DFT results

Task: estimate the r²SCAN result for YbB2 (P6/mmm).
Answer: unscreened Drude plasma frequency ħω_p 3.27 eV, smallest principal Drude plasma energy ħω_p 3.10 eV, lowest volume plasmon energy Ep 18.84 eV, −Re(ε)/Im(ε) at a wavelength of 633 nm 0.27, solar energy absorption of an opaque layer 46 % and VLT (10 nm film) 44 %

Task: estimate the HSE06+SOC result for holes in AuSiAs (C2).
Answer: thermopower S with 1e+18 carriers/cm³ at 900 K 353 uV/K, thermopower S with 1e+19 carriers/cm³ at 900 K 467 uV/K, thermopower S with 1e+20 carriers/cm³ at 900 K 284 uV/K and thermopower S with 1e+21 carriers/cm³ at 900 K 121 uV/K